Within r²SCAN shifted to the HSE06 gap, F6 Th1 Tl2 (#189) is found to have a photon energy at which the direct absorption coefficient reaches 1 μm⁻¹ of 4.82 eV, a calculated excess of the optical onset over the energy gap of 0.05 eV, a photon energy at which the direct absorption coefficient reaches 10 μm⁻¹ of 5.26 eV, an α at 589 nm (direct transitions only) of 0.00 per μm and a η_max of an ideal 0.5 μm thick solar cell (direct transitions only) of 0.0 %. Within r²SCAN, pyrite copper ditelluride is found to have a bulk modulus K of 55 GPa. Ga10 Mg1 O16 (#160) was studied in HSE06, where its calculated band gap E_g equals 4.11 eV. Ni2 Sn4 Y3 (#12) was studied in r²SCAN, where its ε_2^inter(0.5 eV) equals 61, its ε_2^inter(0.75 eV) equals 35, its ε_2^inter(1 eV) equals 26, its ε_2^inter(1.25 eV) equals 26, its ε_2^inter(1.5 eV) equals 22 and its ε_2^inter(2 eV) equals 11.